Simulation summary

* Cu2CdSnSeS3 [Cm]: HSE06 conventional cell volume (16 atoms) 356.8 Å³
* Ni5Nb2O10 [Cmmm]: r²SCAN+U conventional cell volume 765.7 Å³, number of formula units Z 4
* YNb3C3 [P-6m2]: PBE conventional cell volume (Z = 1) 114.1 Å³
* La4Sb3S [R-3m, No. 166]: r2SCAN conventional cell volume (hexagonal axes) 785.3 Å³, number of atoms in the cell 24, volume per atom 32.72 Å³
* Ga4Pd2RhBa [R-3m, No. 166]: PBEsol conventional cell volume (hexagonal axes) 452.0 Å³, number of atoms in the cell 24
* CdHgAsI [Pna21, No. 33]: r²SCAN+rVV10 conventional cell volume 539.7 Å³, number of atoms in the cell 16
* ZnSeO3 [Pbca]: rVV10 conventional cell volume 550.8 Å³, number of atoms in the cell 40
* ZnKRbGe [Amm2, No. 38]: HSE06 conventional cell volume (16 atoms) 542.9 Å³
* Ag2ClBr [I-42d, No. 122]: PET-OMAD-S (machine-learned potential) conventional cell volume 434.8 Å³, number of formula units Z 4
* Sn3Ge5 [Cm, No. 8]: GFN1-xTB (tight binding) conventional cell volume 434.9 Å³, number of atoms in the cell 16
* BeIn6F8 [F-43m]: r²SCAN+rVV10 conventional cell volume (60 atoms) 1228 Å³
* CsBrF [I4/mmm, No. 139]: r2SCAN conventional cell volume (12 atoms) 370.2 Å³
* Nb4ErSe8 [P-6m2, No. 187]: r²SCAN+rVV10 conventional cell volume 298.1 Å³, number of atoms in the cell 13
* AgHg2BS4 [Pmn21]: r2SCAN conventional cell volume 332.8 Å³, number of formula units Z 2, volume per atom 20.80 Å³
* fluorite-type Ga2Au: r2SCAN conventional cell volume 227.9 Å³, number of atoms in the cell 12
* IrNi5Co [Cm, No. 8]: r2SCAN conventional cell volume (Z = 2) 156.9 Å³, volume per atom 11.21 Å³
* Ga2InAlAs4 [Pm, No. 6]: PBEsol conventional cell volume (8 atoms) 192.2 Å³
* Ga3In3P2Sb3As [P1, No. 1]: MACE-MPA-0+D3(BJ) (machine-learned potential) conventional cell volume 330.3 Å³, number of formula units Z 1
* T′-La2PdO4 [I4/mmm]: HSE06 conventional cell volume 206.2 Å³, number of formula units Z 2, volume per atom 14.73 Å³
* GaCsC9Te2 [Fmmm, No. 69]: r²SCAN+rVV10 conventional cell volume (Z = 8) 1958 Å³
* TiSnCa2O6 [Pmm2, No. 25]: SevenNet-l3i5 (machine-learned potential) conventional cell volume (Z = 1) 130.3 Å³
* HgAg2GeS2Se2 [C2, No. 5]: MS1 conventional cell volume 396.6 Å³, number of atoms in the cell 16
* TiO2(B) [C2/m]: SevenNet-0 (machine-learned potential) conventional cell volume 293.3 Å³, number of atoms in the cell 24
* Mg2CdHgSe4 [I-42m]: LDA conventional cell volume (16 atoms) 428.7 Å³, volume per atom 26.80 Å³